Crystal  Space group  Case  Method  Calculated Eg [eV]
C15H11MnN12  P-1  -  r2SCAN+rVV10  1.12
monoclinic ScOF  P21/c  +2% biaxial strain in the (001) plane, other dimensions held  r2SCAN  4.87
AsPtSr  -  (11-20) slab, roughly 11 angstroms thick, using the ordered phase's crystallographic axes  PBEsol  0.00
scheelite-type MoO4Sr  -  biaxial ε∥ = +3%, (100) plane  HSE06  5.19
Cd4Pb2Se5Te  P3m1  at 0.5 GPa  r2SCAN+rVV10  0.60
Cd2Cs2Cu2SSe3  Cm  +0.75% uniaxial deformation along [100]  PBEsol  1.77
Bi2NiO6(001) surface  P42/mnm  9.8 Å thick film  r2SCAN  0.00
CrCmOS2  C2/m  -  HSE06  1.37
FNb3O7  Cmmm  -  HSE06  2.98
BaIr2Si2  P21/c  -  HSE06  0.00
CGeSn4  Cm  at 4.5 GPa  HSE06  0.00
Ag2KSbSe4  I-42m  -  HSE06  0.65